DFT results

HSE06 hybrid DFT gives Hg4SnTe4Se [Cm, No. 8] a cell volume V of 707.8 Å³ and a number of formula units Z of 2.
DFT (PBEsol) gives lithium antimonide [Fm-3m, No. 225] a unit cell volume (16 atoms) of 273.0 Å³.
r2SCAN+rVV10 predicts that cesium iodate [R3m, No. 160] has a unit cell volume (hexagonal axes) of 295.8 Å³ and a number of formula units Z of 3.
r2SCAN meta-GGA predicts that Sc16PtGa6Al9 [Fm-3m, No. 225] has a cell volume of 2418 Å³, a number of formula units Z of 4 and a volume per atom of 18.89 Å³.
vdW-DF-cx predicts that NaCl-type calcium selenide has a volume of the conventional unit cell of 203.8 Å³ and a number of formula units Z of 4.
r2SCAN+rVV10 gives K4AuI3 [Cmmm] a unit cell volume (Z = 2) of 660.2 Å³ and a volume per atom of 41.26 Å³.
r2SCAN meta-GGA predicts that FeAlH6 [R-3, No. 148] has a unit cell volume (hexagonal axes) of 173.9 Å³ and a number of formula units Z of 3.
HSE12+SOC predicts that SrYAgSe3 [Cmcm, No. 63] has a cell volume of 617.6 Å³ and a number of atoms in the cell of 24.
r2SCAN meta-GGA predicts that K2Co3S4 [Fmmm, No. 69] has a volume of the unit cell of 738.4 Å³ and a number of formula units Z of 4.
r2SCAN meta-GGA gives PbTcO3 [Imma, No. 74] a unit-cell volume of 252.6 Å³, a number of atoms in the cell of 20 and a volume per atom of 12.63 Å³.
r2SCAN meta-GGA predicts that Ta3CrC4 [Pm-3m, No. 221] has a unit cell volume (Z = 1) of 86.08 Å³.
r2SCAN+U+rVV10 gives CsMnIn2Br5 [I4/mcm, No. 140] a cell volume V of 1187 Å³ and a number of formula units Z of 4.
SevenNet-l3i5+D3(BJ) (machine-learned potential) predicts that rocksalt cesium chloride [Fm-3m, No. 225] has a unit cell volume of 341.4 Å³ and a number of formula units Z of 4.
r2SCAN meta-GGA predicts that Ba2Pt5Ag5 [Pmmm] has a conventional cell volume of 246.4 Å³, a number of formula units Z of 1 and a volume per atom of 20.53 Å³.
DFT (PBEsol) predicts that yttrium orthoferrite [Imma, No. 74] (remark: doubtful) has a unit cell volume of 210.2 Å³ and a number of formula units Z of 4.
PET-OMat-S (machine-learned potential) gives CdBeSeTe [P3m1, No. 156] a unit cell volume (Z = 1) of 104.4 Å³.